First-principles data

crystal  space group  functional  remark  result
NaPtAs  Cmcm  r²SCAN  -  volume of the conventional unit cell (12 atoms) 233.4 Å³
α-tin monoxide  P4/nmm  r2SCAN+D3(BJ)  -  volume of the conventional unit cell 68.91 Å³; number of atoms in the cell 4; volume per atom 17.23 Å³
orthorhombic GeO8TiZr2  C222  r²SCAN  -  volume of the conventional unit cell 302.7 Å³; number of formula units Z 2
monoclinic ordered SnS1.25Se0.75  Cm  PBE+D3(BJ)  -  volume of the conventional unit cell (24 atoms) 570.3 Å³
triclinic C15H15I2NO4S2  P-1  r2SCAN+rVV10  -  volume of the conventional unit cell 863.5 Å³; number of atoms in the cell 78
trigonal Mg2SnTe3  P-3m1  PET-OMat-S (machine-learned potential)  -  volume of the conventional unit cell (Z = 1) 173.0 Å³
BaMgAg2Al2  P-3m1  PET-MAD-S 1.6 (machine-learned potential)  -  volume of the conventional unit cell (Z = 1) 143.7 Å³
orthorhombic BGa3P4  Amm2  GFN1-xTB (tight binding)  -  volume of the conventional unit cell 318.4 Å³; number of atoms in the cell 16; volume per atom 19.90 Å³
rhombohedral B2NZr2  R-3m  GGA-PBEsol  -  volume of the conventional unit cell (hexagonal axes, 15 atoms) 162.0 Å³; volume per atom 10.80 Å³
trigonal C2SiTi  P3m1  GGA-PBEsol  -  volume of the conventional unit cell (4 atoms) 45.90 Å³
monoclinic AlInTe2  Cm  PET-OMat-S (machine-learned potential)  -  volume of the conventional unit cell 534.8 Å³; number of formula units Z 4
Na3Cr2Ti3O10  P2/m  r2SCAN+U  -  volume of the conventional unit cell 201.6 Å³; number of formula units Z 1
monoclinic germania  P21/c  r²SCAN  -  volume of the conventional unit cell (24 atoms) 358.3 Å³
tetragonal Al3Rh2Ti  P4/mmm  PET-OMat-S (machine-learned potential)  -  volume of the conventional unit cell (Z = 1) 86.99 Å³
orthorhombic CoO4RhTl  Pmmn  r²SCAN  -  volume of the conventional unit cell 380.5 Å³; number of atoms in the cell 28
tetragonal BeDyNi2Si  P4/nmm  r²SCAN  -  volume of the conventional unit cell (10 atoms) 139.0 Å³
trigonal C2CdLi2N4  P-3m1  HSE06  -  volume of the conventional unit cell 106.7 Å³; number of atoms in the cell 9
trigonal CoCu2Ni3  P3m1  PET-OMat-S (machine-learned potential)  -  volume of the conventional unit cell (6 atoms) 66.42 Å³
Li2MnRh3O8  R-3m  r2SCAN+U  -  volume of the conventional unit cell (hexagonal axes) 445.2 Å³; number of atoms in the cell 42; volume per atom 10.60 Å³
hexagonal aluminum monotelluride  P63/mmc  r²SCAN  -  volume of the conventional unit cell 201.0 Å³; number of formula units Z 4; volume per atom 25.12 Å³
rhombohedral LiSbSe2  R-3m  r2SCAN+D3(BJ)  -  volume of the conventional unit cell (hexagonal axes) 269.7 Å³; number of atoms in the cell 12; volume per atom 22.47 Å³
trigonal AgTe2Y  P-3m1  GGA-PBEsol  -  volume of the conventional unit cell 108.7 Å³; number of atoms in the cell 4
rhombohedral indium monoselenide  R3m  r2SCAN+D3(BJ)  -  volume of the conventional unit cell (hexagonal axes, 12 atoms) 354.8 Å³; volume per atom 29.57 Å³
trigonal As2In3Sb  P3m1  PET-OMat-S (machine-learned potential)  -  volume of the conventional unit cell 191.7 Å³; number of formula units Z 1
rhombohedral InO2Rb  R-3m  GGA-PBEsol  -  volume of the conventional unit cell (hexagonal axes) 184.3 Å³; number of formula units Z 3
rhombohedral CoLa2O12Sr2Te2  R-3  HSE06  doubtful: two programs disagree under PBEsol  volume of the conventional unit cell (hexagonal axes, 57 atoms) 748.3 Å³
hexagonal Be3Pd  P63/mmc  GGA-PBE  -  volume of the conventional unit cell 78.40 Å³; number of formula units Z 2; volume per atom 9.800 Å³
cubic CRh3Tb  Pm-3m  r²SCAN  -  volume of the conventional unit cell 71.55 Å³; number of atoms in the cell 5; volume per atom 14.31 Å³
C1b MnPtSn  -  BEEF-vdW  -  volume of the conventional unit cell 248.5 Å³; number of formula units Z 4; volume per atom 20.71 Å³
rhombohedral I6PbSrV  R3  GGA-PBE  -  volume of the conventional unit cell (hexagonal axes, 27 atoms) 1253 Å³
monoclinic Ag2GeHgS2Se2  C2  r²SCAN  -  volume of the conventional unit cell 394.2 Å³; number of formula units Z 2
tetragonal H3MnNa  P4/mmm  r2SCANh  -  volume of the conventional unit cell 52.55 Å³; number of atoms in the cell 5